{"formula": "Fe3Cu4", "sg": "No. 146", "case": "+4.5% biaxial strain in the (10-10) plane, other dimensions held", "xc": "DFT-PBEsol", "net spin moment [Bohr magnetons per atom]": 1.1}
{"formula": "Ba5Ga3", "sg": "No. 140", "xc": "DFT-r2SCAN", "net spin moment [Bohr magnetons per atom]": 0.1}
{"formula": "fluorite-type purple gold", "xc": "revTPSS", "net spin moment [Bohr magnetons per atom]": 0.0}
{"formula": "Ba3W2O9", "sg": "No. 167", "xc": "DFT-r2SCAN", "net spin moment [Bohr magnetons per atom]": 0.0}